DFT results

r²SCAN run on KGdS₂O₈ (P1̄), Gd-155 Mossbauer data finished: δ(Gd) relative to the SmPd₃ source = 0.63 mm/s, Mössbauer quadrupole coupling of gadolinium = 2.46 mm/s, zz component of the Gd electric-field-gradient tensor in its principal axis system = 5.59 ×10²¹ V/m², EFG asymmetry (Gd) = 0.38
r²SCAN run on CsGdMnO₃ (cesium gadolinium manganese oxide) (Cmcm), Gd-155 Mossbauer data finished: δ(Gd) relative to the SmPd₃ source = 0.51 mm/s, Mössbauer quadrupole coupling of gadolinium = 8.75 mm/s, zz component of the Gd electric-field-gradient tensor in its principal axis system = 19.9 ×10²¹ V/m², EFG asymmetry (Gd) = 0.53